crystal  symmetry  case  method  result
ordered Ge0.3Si0.7  #160  ε_biax = +1.5% in the (0001) plane  r2SCAN-L  volume 21.3 Å3/atom
Y6Ni13Al4  #229  -  r2SCAN meta-GGA  reflectivity (450 nm) 50 %; reflectivity (550 nm) 59 %; reflectivity (633 nm) 63 %; reflectivity (650 nm) 63 %
LiMgH3  #161  +1.5% shear deformation between [11-20] and [1-100]  mBEEF  strain energy Es 0.278 meV per atom; shearing stress (τ) 0.585 GPa
K3NaHf2S6  #12  -  r2SCAN meta-GGA  calculated minimum direct band gap 2.81 eV; calculated Eg^SOC 2.59 eV
WCr2  Fd-3m  -  r2SCAN meta-GGA  DOS(EF) 1.34 per eV per atom
ordered TaGa1.5Al1.5  #115  -  r2SCAN meta-GGA  bare conduction-electron plasma energy Ep 2.02 eV; lowest principal unscreened plasma frequency 1.88 eV; lowest plasmon excitation energy 17.94 eV; solar absorptance of an opaque sample 49 %; T_vis of a 10 nm film 15 %; hyperbolic bandwidth 0.00 eV
LiSc2O3  #71  -  r2SCAN meta-GGA  formation energy -3.20 eV atom⁻¹
ScCoRuSn  #216  -  r2SCAN meta-GGA  intraband plasma frequency 1.31 eV; RMS Fermi velocity 2.40 ×10⁵ m/s; product of resistivity and mean free path 100 ×10⁻¹⁶ Ω m²
CaGe3S4  #63  -  r2SCAN meta-GGA  conduction-band effective mass 0.25 m₀
Ca2MnNi3Ge4  #115  -  r2SCAN + spin-orbit coupling  MAE density 0.059 MJ/m³; MCA energy 0.061 meV per magnetic atom
Pt2NiAl  #123  -  r2SCAN meta-GGA  mean atoms-in-molecules (AIM) basin volume for Pt 19.3 Å3; mean atoms-in-molecules (AIM) basin volume for Ni 10.6 Å3; mean atoms-in-molecules (AIM) basin volume for Al 4.9 Å3
Zr2Nb2Ge3  #12  -  BEEF-vdW  DOS within ~0.2 eV of EF 0.443 states/eV per atom